With HSE06+SOC, we obtain for electrons in Lu2O3 (space group R-3c) a 600 K Seebeck coefficient when doped to 1e+18 carriers per cubic centimeter of -465 uV/K, a 600 K Seebeck coefficient when doped to 1e+19 carriers per cubic centimeter of -271 uV/K and a 600 K Seebeck coefficient when doped to 1e+20 carriers per cubic centimeter of -105 uV/K.
With GGA-PBEsol, we obtain for Co3GeAl2 (space group P4/mmm) a cell volume per atom of 11 A^3/atom.